GGA-PBEsol run on NiCo2Ge2 (space group P-6m2, no. 187) (remark: not the ground state) finished: theoretical band gap = 0.00 eV
GW (G0W0@HSE06) run on HgGaSbTe (space group R3m, no. 160) finished: theoretical band gap = 0.33 eV
HSE run on CsYMnTe3 (space group Cmcm, no. 63) finished: theoretical band gap = 2.23 eV
r²SCAN run on Ca2ZrRuO6 (space group P21/c) finished: theoretical band gap = 0.00 eV
HSEsol run on Ti8Ir5Ag3Sn6As2 (space group I-43m, no. 217) finished: theoretical band gap = 0.88 eV
HSE run on Li7Ba6Cu3MgGe4Si2S24 (space group P1) finished: theoretical band gap = 3.20 eV
BLYP run on Fe2MnCo5Al4 (space group I4/mmm, no. 139) finished: theoretical band gap = 0.00 eV
HSE run on Cs4IrS4 (space group C2/m) (remark: not the ground state) finished: theoretical band gap = 0.91 eV
HSE run on Rb2USb2Se6 (space group C2/m, no. 12) finished: theoretical band gap = 1.95 eV
HSE run on Lu3PSe2 (space group P-3m1, no. 164) finished: theoretical band gap = 0.00 eV
HSE run on ScInSn (space group Cmcm, no. 63) finished: theoretical band gap = 0.00 eV
HSE06 with spin-orbit coupling run on zinc blende BeSe, at the r²SCAN equilibrium geometry finished: theoretical band gap = 3.34 eV; vs lab value: band gap 4.0 eV